{"compound": "CuAlTe₂", "space_group": "No. 122", "method": "PBEsol", "unit cell volume (16 atoms) [Å³]": 430.5}
{"compound": "Ba₂ZnO₃", "space_group": "No. 71", "method": "r2SCAN+rVV10", "conventional cell volume [Å³]": 208.2, "number of formula units Z": 2, "volume per atom [Å³]": 17.35}
{"compound": "BaZnSn", "space_group": "No. 36", "method": "SevenNet-l3i5 (machine-learned potential)", "cell volume V [Å³]": 389.5, "number of atoms in the cell": 12}
{"compound": "PbRe₂O₆", "space_group": "No. 123", "method": "r²SCAN", "volume of the conventional unit cell [Å³]": 116.0, "number of atoms in the cell": 9}
{"compound": "Cr₃S₄", "space_group": "No. 141", "method": "r2SCAN+U", "cell volume (Z = 4) [Å³]": 504.6}
{"compound": "ordered Hf₀.₅Ti₀.₅S₀.₅Se₁.₅", "space_group": "No. 12", "method": "rev-vdW-DF2", "unit cell volume (24 atoms) [Å³]": 541.8}
{"compound": "HgInAlO₄", "space_group": "No. 8", "method": "PBE", "cell volume (14 atoms) [Å³]": 181.2, "volume per atom [Å³]": 12.94}
{"compound": "Na₂BaSr₂Sn₂", "space_group": "No. 166", "method": "r²SCAN", "cell volume V (hexagonal axes) [Å³]": 770.9, "number of atoms in the cell": 21}
{"compound": "PdSeS", "space_group": "Pca21", "method": "r2SCAN+rVV10", "cell volume V [Å³]": 246.2, "number of formula units Z": 4, "volume per atom [Å³]": 20.52}
{"compound": "ScPtPd₂", "space_group": "No. 123", "method": "HSE06", "volume of the conventional unit cell (Z = 1) [Å³]": 62.97, "volume per atom [Å³]": 15.74}
{"compound": "ordered Ba₀.₅Sr₀.₅TiO₃", "space_group": "No. 225", "method": "PBE", "unit-cell volume [Å³]": 507.9, "number of atoms in the cell": 40}
{"compound": "BaPdInGa", "space_group": "No. 160", "method": "PBEsol", "unit cell volume (hexagonal axes, 12 atoms) [Å³]": 313.4, "volume per atom [Å³]": 26.11}